First-principles data

Cu2CoO4 [Fd-3m] by r²SCAN+U → largest atomic magnetic moment 2.28 μ_B, saturation magnetisation μ_0M_s 0.17 T, spin polarization ratio at the Fermi energy (absolute value) 12 %, energy of the lowest non-ferromagnetic order relative to the ferromagnetic state -107 meV per magnetic atom
Fe7Al12 [P-1] by DFT-PBEsol → largest atomic magnetic moment 1.57 μ_B, saturation magnetisation μ_0M_s 0.00 T, spin polarization ratio at the Fermi energy (absolute value) 0.00 %, energy of the lowest non-ferromagnetic order relative to the ferromagnetic state -4 meV per magnetic atom
CoMn₂S₃ [No. 166] by r²SCAN+rVV10 → largest atomic magnetic moment 4.22 μ_B, saturation magnetisation μ_0M_s 0.00 T, energy of the lowest non-ferromagnetic order relative to the ferromagnetic state -94 meV per magnetic atom
Ni3Pd13 [Amm2] by DFT (r2SCAN) → largest atomic magnetic moment 1.24 μ_B, saturation magnetisation μ_0M_s 0.38 T, spin polarization ratio at the Fermi energy (absolute value) 57 %
SrCo₂NbN₃ [No. 14] by DFT (r2SCAN) → largest atomic magnetic moment 1.33 μ_B, saturation magnetisation μ_0M_s 0.00 T, spin polarization ratio at the Fermi energy (absolute value) 0.00 %, energy of the lowest non-ferromagnetic order relative to the ferromagnetic state -20 meV per magnetic atom
Y₂BiNiO₆ [No. 1] by r²SCAN+U+rVV10 (remark: the magnetic order is undecided) → largest atomic magnetic moment 1.68 μ_B, saturation magnetisation μ_0M_s 0.06 T, energy of the lowest non-ferromagnetic order relative to the ferromagnetic state 0.0 meV per magnetic atom
Y₃CoSi₃I [No. 160] by DFT (r2SCAN) → largest atomic magnetic moment 1.01 μ_B, saturation magnetisation μ_0M_s 0.00 T, spin polarization ratio at the Fermi energy (absolute value) 0.00 %, energy of the lowest non-ferromagnetic order relative to the ferromagnetic state -20 meV per magnetic atom
ordered CoGa₀.₅Al₀.₅ [No. 225] by DFT (r2SCAN) → largest atomic magnetic moment 0.69 μ_B, saturation magnetisation μ_0M_s 0.00 T, spin polarization ratio at the Fermi energy (absolute value) 0.00 %, energy of the lowest non-ferromagnetic order relative to the ferromagnetic state -33 meV per magnetic atom